First-principles data

Within r2SCAN with HSE06 band edges, a Ge(In) center in rhombohedral GaInO4Zn (space group #160) (in the growth that favours it most) is found to have a midgap formation energy of -0.68 eV.
Ag vacancy in BaAgSF (space group P4/nmm) (in the growth that favours it most) was studied in r2SCAN with HSE06 band edges, where its midgap formation energy equals -0.10 eV.
Within r2SCAN with HSE06 band edges, O vacancy in AgBO2 (space group Cc) (site 4a at 0.26 0.14 0.73, in equilibrium with the phases into which the crystal would decompose) (remark: further charges may be stable) is found to have a midgap formation energy of 3.45 eV.
A Sb(Te) center in monoclinic BaO9TeW2 (space group #4) (in the growth that favours it most) was studied in r2SCAN with HSE06 band edges (remark: further charges may be stable), where its midgap formation energy equals 0.92 eV.